First-principles data

With r2SCAN+U, we obtain for CuMgFeO3 [C2/m] a density of 4.94 g/cm³ and an energy above competing phases of 31 meV/atom. With r2SCAN+U, we obtain for V2SiO6 [Pnma] a density of 3.96 g/cm³ and an energy above competing phases of 27 meV/atom. Calculations on ZnGa2SiAs4 [I-42m] with r2SCAN+rVV10 yield a density of 5.06 g/cm³, an energy above competing phases of 1 meV/atom and a cohesive energy of 3.45 eV/atom. With r2SCAN+U, we obtain for BaV3O8 [P2_1/m] a density of 4.29 g/cm³ and an energy above competing phases of -16 meV/atom. Calculations on Rb3VSe4 [I-43m] with HSE06 hybrid DFT yield a density of 3.613 g/cm³, a mean distance to the nearest neighbour of 2.695 Å, a lattice constant a of 8.305 Å and a mean distance from the Rb site to its 4 nearest neighbours of 3.393 Å. With r2SCAN meta-GGA, we obtain for Ni5Sn [C2/m] a density of 9.58 g/cm³, an energy above competing phases of 56 meV/atom, a cohesive energy of 4.45 eV/atom and a states at Fermi level of 1.05 per eV per atom. Calculations on NbH [R-3m] with r2SCAN+D4 yield a density of 7.25 g/cm³, an energy above competing phases of 141 meV/atom and a states at Fermi level of 0.31 per eV per atom. Experimentally, NbH (phase not stated) has a density of 7.6 g/cm³. With r2SCAN meta-GGA, we obtain for NbC [P63/mmc] (no spin) a density of 7.77 g/cm³, a cohesive energy of 7.65 eV/atom and a states at Fermi level of 0.241 per eV per atom. In the lab, NbC (Fm-3m) shows a density of 7780 kg/m³ (298 K). In the lab, NbC (NaCl type, Fm-3m) shows a cohesive energy of 8.25 eV per atom. With r2SCAN+rVV10, we obtain for SbB3O6 [C2] a density of 3.88 g/cm³, an energy above competing phases of -23 meV/atom and a cohesive energy of 6.16 eV/atom. Calculations on CdBe31Te32 [P-43m] with HSE06 hybrid DFT yield a density of 5.12 g/cm³ and an energy above competing phases of 10 meV/atom. Calculations on Cu23O12 [P-3m1] with HSE06 hybrid DFT yield a density of 5.91 g/cm³ and an energy above competing phases of 39 meV/atom. With r2SCAN+rVV10, we obtain for ordered InAs0.6P0.4 [R3m] a density of 5.29 g/cm³, an energy above competing phases of 6 meV/atom and a cohesive energy of 3.30 eV/atom. Calculations on amorphous 71.8SiO2–18.6Li2O–9.6Y2O3 (mol%) with r2SCAN+rVV10 (remark: a learned potential made the glass) yield a density of 2.948 g/cm³, a Young's modulus of 77.700 GPa, a mean coordination of the cations of 4.343, a mean bond length of 1.873 Å and a formation energy of -3.018 eV/atom. With rev-vdW-DF2, we obtain for LiSbO3 [R-3] a density of 5.10 g/cm³ and an energy above competing phases of 24 meV/atom. With r2SCAN+rVV10, we obtain for amorphous Ge40Se60 (remark: a learned potential made the glass) a density of 4.45 g/cm³. With r2SCAN meta-GGA, we obtain for V4CrOs [P3m1] a density of 9.55 g/cm³, an energy above competing phases of 44 meV/atom, a cohesive energy of 5.31 eV/atom and a states at Fermi level of 0.57 per eV per atom. Calculations on La2NiPdZn [Cm] with DFT (PBEsol) yield a density of 8.095 g/cm³, a mean distance to the nearest neighbour of 2.727 Å, a mean distance from Ni to its 10 nearest neighbours of 2.895 Å and a mean distance from Pd to its 10 nearest neighbours of 2.912 Å. Calculations on Rb2CuTaTe4 [Fddd] with r2SCAN meta-GGA yield a density of 5.08 g/cm³, an energy above competing phases of -1 meV/atom and a cohesive energy of 3.59 eV/atom. With r2SCAN+rVV10, we obtain for NiAlAsSe [R-3m] a density of 5.33 g/cm³, an energy above competing phases of 51 meV/atom, a cohesive energy of 4.21 eV/atom and a states at Fermi level of 0.30 per eV per atom. Calculations on Rh2TaGa [I4/mmm] with r2SCAN meta-GGA yield a density of 12.92 g/cm³, an energy above competing phases of -47 meV/atom, a cohesive energy of 6.14 eV/atom and a states at Fermi level of 0.28 per eV per atom. Calculations on amorphous As16Sb10Te48.8Se25.2 with a learned potential yield a density of 5.332 g/cm³, a number density of 30.189 atoms/nm³ and a mean coordination of 2.484. With r2SCAN meta-GGA, we obtain for Fe2Zn [C2/m] a density of 7.90 g/cm³, a cohesive energy of 3.60 eV/atom and a states at Fermi level of 0.486 per eV per atom. Calculations on ordered Hf0.75Ti0.25N [R-3m] with r2SCAN meta-GGA yield a density of 11.95 g/cm³, an energy above competing phases of 43 meV/atom, a cohesive energy of 7.25 eV/atom and a states at Fermi level of 0.32 per eV per atom. With rev-vdW-DF2, we obtain for orthorhombic PdS2 [Pbca] a density of 4.93 g/cm³ and an energy above competing phases of -27 meV/atom. Experimentally, it has a density of 4.71 g/cm³ (orthorhombic). Calculations on Rh3RuO8 [Immm] with r2SCAN meta-GGA yield a density of 7.17 g/cm³, an energy above competing phases of 0 meV/atom, a cohesive energy of 4.81 eV/atom and a states at Fermi level of 0.32 per eV per atom. With r2SCAN+rVV10, we obtain for amorphous La62Si38 oxide (remark: a learned potential made the glass) a density of 5.142 g/cm³, a Young's modulus of 77.047 GPa, a mean coordination of the cations of 5.932, a mean bond length of 2.289 Å and a formation energy of -3.522 eV/atom. Calculations on Fe2P3O10 [P21/m] with r2SCAN+U yield a density of 3.47 g/cm³ and an energy above competing phases of 8 meV/atom. With r2SCAN meta-GGA, we obtain for NaAlSiO4 [P213] a density of 2.39 g/cm³. In the lab, NaAlSiO4 (nephelite, P63) shows a density of 2.61 g/cm³ (specific gravity). With r2SCAN+rVV10, we obtain for amorphous Hf84Si11Ta5 oxide (remark: a learned potential made the glass) a density of 8.600 g/cm³, a Young's modulus of 140 GPa, a mean coordination of the cations of 6.11, a mean bond length of 2.066 Å and a formation energy of -3.60 eV/atom. Calculations on InHf9TaO21 [P-1] with r2SCAN meta-GGA yield a density of 9.73 g/cm³, an energy above competing phases of 39 meV/atom and a cohesive energy of 7.54 eV/atom. Calculations on amorphous Sb53Se47 with r2SCAN+rVV10 (remark: a learned potential made the glass) yield a density of 5.519 g/cm³, a Young's modulus of 22.483 GPa, a mean coordination of 2.657, a mean bond length of 2.722 Å and a formation energy of -0.109 eV/atom. Calculations on SrPtAuGa2 [P4/nmm] with r2SCAN meta-GGA (remark: elastically unstable) yield a density of 10 g/cm³.